Simulation summary

formula; space group; system; method; remark; result
Si8Te7S; R3m; -; HSE06; -; calculated band gap Eg 0.17 eV
triclinic C3H10ClN3S; P-1, #2; -; r2SCAN+rVV10; -; "energy above the hull (EAH) 106 meV/atom; cohesive energy per atom 3.93 eV per atom; mass per unit volume 1.49 g/cc"
monoclinic Co1 Pd2(100) surface; C2/m, #12; film thickness 19.4 Å; r²SCAN; -; surface energy γ 1.83 J/m2
tetragonal Cu1 O4 Sr2 Zn1; P4/mmm, #123; keeping the Ba2CuZnO4 lattice; HSE06; -; calculated band gap Eg 0.00 eV
monoclinic Al4 Y3 Zn2; C2/m, #12; -; r²SCAN; -; "Y 4d PDOS at EF (states/eV/Y atom) 0.98; Zn 3d PDOS at EF (states/eV/Zn atom) 0.017; Al 3p PDOS at EF (states/eV/Al atom) 0.28"
CsSb2Br7; P-1; -; HSE06; -; calculated band gap Eg 3.43 eV
cubic Hf3 O8 Si1; P-43m, #215; -; r²SCAN; -; "mass per unit volume 9.20 g/cc; energy above the convex hull of competing phases 69 meV/atom; cohesive energy per atom 7.43 eV per atom"
hexagonal Ba1 Hf1 O9 Si3; P-6c2, #188; -; r²SCAN; -; "rms thermal displacement of Ba atoms parallel to c at 298 K 0.133 Å; r.m.s. amplitude of thermal vibration of Ba transverse to the c-axis at T = 298 K 0.096 Å; rms thermal displacement of Hf atoms parallel to c at 298 K 0.062 Å; r.m.s. amplitude of thermal vibration of Hf transverse to the c-axis at T = 298 K 0.070 Å; rms thermal displacement of Si atoms parallel to c at 298 K 0.071 Å; r.m.s. amplitude of thermal vibration of Si transverse to the c-axis at T = 298 K 0.066 Å"
tetragonal Ag1 Be1 Ge1 Li1 S4; I-4, #82; -; PBEsol; without LO-TO splitting; highest phonon wavenumber at q = 0 (without LO–TO splitting) 565 cm-1
tetragonal In1 Pt2 Sc1 Sr1; I-4m2, #119; -; r²SCAN; -; "wavelength at the reflectance minimum 500 nm; reflectance at the dip minimum 35 %"
cubic Ag1 Ca1 Sb1; F-43m, #216; -; PBEsol; -; min. optical phonon freq. at Γ (imag. as negative) 124.3 cm-1
rhombohedral Ce1 P2 Y1; R-3m, #166; -; r²SCAN; -; density of electronic states at εF 0.78 per eV per atom
tetragonal B2 C2 Sr1; I4/mcm, #140; -; r²SCAN; -; "stiffness matrix element C11 381 GPa; stiffness matrix element C12 194 GPa; stiffness matrix element C13 23.1 GPa; stiffness matrix element C33 162 GPa; stiffness matrix element C44 61.3 GPa; stiffness matrix element C66 205 GPa"
orthorhombic Ca1 O7 P2 Pd1; Imma, #74; -; r²SCAN; without LO-TO splitting; highest phonon wavenumber at q = 0 (without LO–TO splitting) 1244 cm-1
monoclinic C7H6FNO4; C2/c, #15; -; r2SCAN+rVV10; -; "average QTAIM charge of C 0.66 e; average QTAIM charge of H 0.42 e; average QTAIM charge of O -1.24 e; average QTAIM charge of N -1.38 e; average QTAIM charge of F -0.79 e"
Mo on 4H-SiC(0001); -; -; r²SCAN; -; γ_int 1.85 J/m2
ZrTa2Mo; Immm; -; r²SCAN; -; volume per atom 18.5 Å³/atom
monoclinic Ba3 Co2 O9 Ru1; Cm, #8; -; r2SCAN+U; -; "electric field gradient (EFG) Vzz at ruthenium nuclei -0.82 ×10²¹ V/m²; ηQ(Ru) 0.60; Ru quadrupolar coupling magnitude 9.09 MHz; highest pure quadrupole resonance frequency of ruthenium 2.57 MHz"
Ir deposited on a-ZrO2; -; -; r²SCAN; a learned potential made the glass; "work function of the separated electrode 5.22 eV; ideal work of separation with unrelaxed surfaces 1.94 J/m2"
NaCl (100) (Fm-3m) contacted by YSi (001) (Cmcm), lattice match 2; -; -; r2SCAN+rVV10 with HSE06 band edges; this method failed a lab check: a barrier's change between two metals on one substrate; "Schottky barrier height for electrons 1.21 eV; Schottky barrier height for holes 5.47 eV"
tetragonal Ag3 S4 Sb1; I-42m, #121; sulfur-site vacancy, in the growth limit that most favours this defect; r2SCAN with HSE06 band edges; further charges may be stable; formation energy ΔEf with the Fermi level at the center of the bandgap 0.58 eV
monoclinic Pt1 S2 Se4 Sn2; Cm, #8; -; GLLB-SC; doubtful; hole eff. mass (directional harmonic avg.) 0.683 m_0
trigonal Hf1 Se2 Sn1 Te2; P-3m1, #164; -3.6% [0001] uniaxial strain, lateral dimensions fixed; r2SCAN+D3(BJ); -; min. optical phonon freq. at Γ (imag. as negative) 27.47 cm-1
rhombohedral O3 Sn1 Tl1; R-3, #148; -; r2SCAN+rVV10; -; heat of formation -1.35 eV per atom
monoclinic C14H6Cl2F4N6; P2_1/c, #14; -; r2SCAN+rVV10; -; "hole effective mass perpendicular to the ab plane 0.76 m_0; mh* (∥ b) 24 m_0; effective hole mass parallel to a 50 m_0"
tetragonal BaO2; -; hydrogen at an interstitial site; r2SCAN with HSE06 band edges; -; "(+/-) CTL above the VBM 0.98 eV; (+/-) CTL below the CBM 2.84 eV"
orthorhombic S4 Sb1 Y6; Cmcm, #63; -; r²SCAN; -; density of states at the Fermi energy including spin-orbit interaction 0.57 per eV per atom
amorphous Ge44Sb20S36; -; -; r2SCAN+rVV10; "a learned potential made the glass; this method failed its lab check; its conductivities tend to be low"; "AF thermal conductivity at 100 K 0.181 W/m-K; AF thermal conductivity at 150 K 0.197 W/m-K; AF thermal conductivity at 200 K 0.204 W/m-K; AF thermal conductivity at 250 K 0.208 W/m-K; AF thermal conductivity at 400 K 0.212 W/m-K; AF thermal conductivity at 500 K 0.213 W/m-K"
tetragonal Al3 Ca5; I4/mcm, #140; -; r²SCAN; -; net magnetic moment μ 0.01 μB/atom
monoclinic K2 O6 Pb1 Rh2; C2/m, #12; -; r2SCAN with spin–orbit coupling; -; r2SCAN+SOC band gap 1.35 eV
hexagonal Ba1 O1; P6_3/mmc, #194; -; r2SCAN+rVV10; -; "avg. Bader vol. (Ba) 28.6 Å^3; avg. Bader vol. (O) 20.4 Å^3"
ZnVAsO6; P-31c; electrons; r2SCAN with spin–orbit coupling; -; "S (300 K, doping 1e+18 cm⁻³) -553 μV K⁻¹; S (300 K, doping 1e+19 cm⁻³) -357 μV K⁻¹; S (300 K, doping 1e+20 cm⁻³) -178 μV K⁻¹; S (300 K, doping 1e+21 cm⁻³) -65 μV K⁻¹"